Simulation summary

With PBE, we obtain for the lithium bismuth oxide LiBiO2 in Ibam, #72 a unit cell volume (32 atoms) of 478.1 Å³.

With r2SCAN, we obtain for intermetallic MgAu2Zn2Ga2 in C2/m, #12 a cell volume of 241.1 Å³ and a number of formula units Z of 2.